Q: What does r2SCAN+rVV10 give for C14H13BrN2O2S [P-1]?
A: The magnitude of the Br quadrupole coupling constant is 546 MHz and the highest nuclear quadrupole resonance frequency of bromine is 273 MHz.

Task: estimate the r2SCAN+U result for NaMgPuCl6 [P-31c].
Answer: magnitude of the Mg quadrupole coupling constant 0.114 MHz, highest nuclear quadrupole resonance frequency of magnesium 0.031 MHz, principal component of the electric field gradient at the chlorine site -5.62 ×10²¹ V/m², (V_xx − V_yy)/V_zz at the Cl site 0.16, magnitude of the Cl quadrupole coupling constant 11.1 MHz and highest nuclear quadrupole resonance frequency of chlorine 5.57 MHz

Task: estimate the r2SCAN result for LuNiBC [P4/nmm].
Answer: magnitude of the Ni quadrupole coupling constant 16.5 MHz, highest nuclear quadrupole resonance frequency of nickel 8.25 MHz, principal component of the electric field gradient at the boron site -1.61 ×10²¹ V/m², (V_xx − V_yy)/V_zz at the B site 0.00, magnitude of the B quadrupole coupling constant 1.58 MHz and highest nuclear quadrupole resonance frequency of boron 0.791 MHz

Q: What does r2SCAN give for Ti2NbFe5B2 [P4/mbm]?
A: The magnitude of the Nb quadrupole coupling constant is 3.01 MHz, the highest nuclear quadrupole resonance frequency of niobium is 0.501 MHz, the principal component of the electric field gradient at the boron site is -0.08 ×10²¹ V/m², the (V_xx − V_yy)/V_zz at the B site is 0.93, the magnitude of the B quadrupole coupling constant is 0.076 MHz and the highest nuclear quadrupole resonance frequency of boron is 0.043 MHz.

Q: What does r2SCAN+rVV10 give for Ba2Sb2O2Se3 [C2/m]?
A: The magnitude of the Sb quadrupole coupling constant is 313 MHz, the highest nuclear quadrupole resonance frequency of antimony is 93.9 MHz, the principal component of the electric field gradient at the oxygen site is 8.70 ×10²¹ V/m², the (V_xx − V_yy)/V_zz at the O site is 0.07, the magnitude of the O quadrupole coupling constant is 5.38 MHz and the highest nuclear quadrupole resonance frequency of oxygen is 1.61 MHz.

Task: estimate the r2SCAN result for CaCuGe3 [P2/m].
Answer: magnitude of the Cu quadrupole coupling constant 12.1 MHz and highest nuclear quadrupole resonance frequency of copper 6.08 MHz

Q: What does r2SCAN give for CaLaGe [P-62m]?
A: The magnitude of the La quadrupole coupling constant is 42.0 MHz and the highest nuclear quadrupole resonance frequency of lanthanum is 8.99 MHz.

Task: estimate the r2SCAN result for Sc2ZrCuO [P4/mmm].
Answer: magnitude of the Zr quadrupole coupling constant 9.50 MHz, highest nuclear quadrupole resonance frequency of zirconium 2.85 MHz, principal component of the electric field gradient at the copper site 2.17 ×10²¹ V/m², (V_xx − V_yy)/V_zz at the Cu site 0.00, magnitude of the Cu quadrupole coupling constant 11.5 MHz and highest nuclear quadrupole resonance frequency of copper 5.76 MHz

Q: What does r2SCAN give for ScNb2Fe9 [R-3m]?
A: The magnitude of the Nb quadrupole coupling constant is 16.0 MHz and the highest nuclear quadrupole resonance frequency of niobium is 2.67 MHz.

Task: estimate the r2SCAN result for β-Ta2H [C222].
Answer: magnitude of the H quadrupole coupling constant 0.033 MHz and highest nuclear quadrupole resonance frequency of hydrogen 0.027 MHz

Task: estimate the r2SCAN result for Nb2Pd2Pt [Immm].
Answer: magnitude of the Pd quadrupole coupling constant 61.0 MHz and highest nuclear quadrupole resonance frequency of palladium 17.7 MHz

Task: estimate the r2SCAN result for KNa2CuF8 [P-1].
Answer: magnitude of the Na quadrupole coupling constant 2.44 MHz, highest nuclear quadrupole resonance frequency of sodium 1.36 MHz, principal component of the electric field gradient at the copper site -11.3 ×10²¹ V/m², (V_xx − V_yy)/V_zz at the Cu site 0.78, magnitude of the Cu quadrupole coupling constant 59.9 MHz and highest nuclear quadrupole resonance frequency of copper 32.9 MHz